Cu$_3$Pd (space group I4/mmm) | hybrid DFT (HSE06) | lowest optical phonon frequency at Γ (imaginary shown as negative): 142.7 1/cm
In$_4$Cu$_3$Sr$_8$N$_5$ (space group Immm) | DFT (r2SCAN) | occupation n_3d per Cu atom: 9.5 | normalized first moment of the occupied Cu 3d projected density of states about E$_F$: -3.17 eV | occupation n_5s per In atom: 1.4 | normalized first moment of the occupied In 5s projected density of states about E$_F$: -4.90 eV | occupation n_5p per In atom: 2.3 | normalized first moment of the occupied In 5p projected density of states about E$_F$: -2.24 eV
V$_4$AmY$_3$O$_{16}$ (space group C222) | DFT (r2SCAN) | modulus of the Am atomic spin moment with SO coupling: 5.20 μB | total spin magnetization with SOC: 5.83 μB per formula unit
Pd$_2$Te$_3$ (space group R-3c), (10-11) surface plane, thickness t = 5.8 Å | hybrid DFT (HSE06) (remark: doubtful: it includes the strain energy of another functional's geometry) | surface energy σ: 0.41 J/m^2
pyrite-type magnesium fluoride, electrons in the conduction band | HSE06+SOC | peak thermoelectric power factor per relaxation time at 300 K: 3.0 ×10¹⁰ W/(m K² s) | peak thermoelectric power factor per relaxation time at 600 K: 8.4 ×10¹⁰ W/(m K² s) | peak thermoelectric power factor per relaxation time at 900 K: 15 ×10¹⁰ W/(m K² s)
Mg3SeS2 (space group Immm), (010) surface, ending in Mg3SeS2 over Mg3SeS2, from the bulk band edges | DFT (r2SCAN) | surface electron affinity: 2.35 eV
TiLiBr4 (space group #10) | r2SCAN+U+rVV10 | effective mass of electrons: 11.00 m_e
Ga$_3$NiY$_2$ (space group Pmm2) | DFT (r2SCAN) | mean Bader atomic volume of yttrium: 15.8 Å^3 | mean Bader atomic volume of nickel: 19.2 Å^3 | mean Bader atomic volume of gallium: 22.0 Å^3
Pd$_2$La$_2$GeSb (space group P-6m2) | DFT (r2SCAN) (remark: metallic, and in good metals electrons carry most of the heat) | bulk/shear modulus ratio: 2.83 | longitudinal acoustic velocity: 4.07 km/s | shear sound velocity: 1.99 km/s | Debye velocity: 2.24 km/s | Debye temperature (Θ$_D$): 229 K | minimum lattice thermal conductivity: 0.53 W/mK
Bi$_2$RuZr$_6$ (space group P-62m) | DFT (r2SCAN) | N(E$_F$): 0.90 per eV per atom
GaFeBi$_2$O$_6$ (space group P2$_1$/c) | r2SCAN+U | EFG V$_{zz}$ (Ga): 0.40 ×10²¹ V/m² | EFG asymmetry parameter η at the Ga site: 0.91 | Ga quadrupolar coupling magnitude: 1.66 MHz | highest-frequency Ga NQR line: 0.937 MHz
PaScPb$_2$S$_6$ (space group R3) | r2SCAN+rVV10 | calculated E$_{gap}$: 1.69 eV